DFT results

## beta-PbTeO₃
r²SCAN+rVV10 results
cell volume V: 333.4 Å³
number of atoms in the cell: 20
volume per atom: 16.67 Å³

## CaMg₂Zr₃N₆ in No. 70
DFT-r2SCAN results
cell volume V (Z = 8): 1155 Å³
volume per atom: 12.03 Å³

## TaAl in No. 166
EAM (force field) results
remark: doubtful: it relaxed to a cell whose proportions differ from the given one's by over 8%
cell volume V (hexagonal axes): 105.4 Å³
number of atoms in the cell: 6

## AcRhSbO in No. 129
DFT-r2SCAN results
cell volume V (Z = 2): 172.6 Å³

## Li₆CuIn₁₂ in No. 148
r²SCAN+rVV10 results
cell volume V (hexagonal axes): 1199 Å³
number of formula units Z: 3

## BaMgGe2 in Pnma
DFT-PBEsol results
cell volume V: 403.0 Å³
number of formula units Z: 4
volume per atom: 25.19 Å³

## TiTa₂Co₉ in No. 65
AM05 results
cell volume V: 270.8 Å³
number of formula units Z: 2

## Ti₂MoAl₂ in No. 12
PET-MAD-S 1.6 (machine-learned potential) results
cell volume V (10 atoms): 158.5 Å³

## La2RhSe in R-3m
DFT-r2SCAN results
cell volume V (hexagonal axes, Z = 3): 333.4 Å³

## Ge₄Si in No. 139
HISS results
cell volume V: 185.7 Å³
number of formula units Z: 2

## Hf₂CS₂ in No. 164
DFT-r2SCAN results
cell volume V: 92.95 Å³
number of formula units Z: 1

## defect chalcopyrite CdIn2Te4 in I-4
rev-vdW-DF2 results
cell volume V (14 atoms): 497.8 Å³